Calculated properties

When ScInN (P3m1) is calculated with r2SCAN meta-GGA, the energy of formation is -1.1 eV/atom.
When Mg4BiSbAs2O12 (Amm2) is calculated with r2SCAN meta-GGA, the energy of formation is -2.1 eV/atom.